* Ge2SbS3 (space group P2_1/m): r²SCAN+rVV10 average atomic basin volume of germanium from Bader analysis 16.8 Å^3, average atomic basin volume of antimony from Bader analysis 25.2 Å^3, average atomic basin volume of sulfur from Bader analysis 27.2 Å^3
* NaBaBO3 (space group C2/m): DFT-r2SCAN Fröhlich coupling constant α for electrons 3.13, electron polaron binding energy Ep 160 meV, polaron-renormalized electron effective mass 1.2 m_e, hole Fröhlich coupling constant 9.42, average LO phonon energy 48 meV
* Hf3Mn2Co7 (space group R-3m): DFT-r2SCAN Js 1.03 T, electron spin polarisation at εF -48 %
* Zr34.2La3.8O37.8N24.2 glass: r²SCAN+rVV10 (remark: a learned potential made the glass) average Born dynamical charge of lanthanum 4.38 e, average Born dynamical charge of nitrogen -3.41 e, average Born dynamical charge of oxygen -2.78 e, average Born dynamical charge of zirconium 5.00 e